Calculated properties

Task: estimate the DFT-HSE06 result for Cl incorporated on the O sublattice in ilmenite-type ZnTiO3 (remark: further charges may be stable).
Answer: FWHM at 300 K of the luminescence from hole capture by a centre of charge 0 0.67 eV

Task: estimate the DFT-r2SCAN result for YAgSn2S4 in P2/m (-1% [001] uniaxial strain).
Answer: frequency of the lowest Γ-point optical mode (negative values denote imaginary frequencies) -47.62 cm⁻¹

Q: What does r2SCAN+rVV10 give for C6H4Cl2N2NiO in P2/c (at 300 kelvin)?
A: The cubic anharmonicity of the forces at classical thermal amplitudes as a percentage of the harmonic term is 11.

Task: estimate the DFT-HSE06 result for Ca2Eu(BO3)2 in C2/c.
Answer: theoretical band gap 2.83 eV